Task: estimate the DD-RSH-CAM result for Ge_Se in orthorhombic Mg2GeSe4 (space group Pnma, orthorhombic) (8d site (0.17, 0.52, 0.25)) (remark: further charges may be stable).
Answer: E(0/-) - E_VBM 2.39 eV, E_CBM - E(0/-) 0.54 eV, E(-/2-) - E_VBM 2.47 eV and E_CBM - E(-/2-) 0.46 eV